Computed values

## monoclinic HfO2, Ba(Hf) defect
r²SCAN results
metastable (2-/-) thermodynamic transition level above the valence band edge: 0.88 eV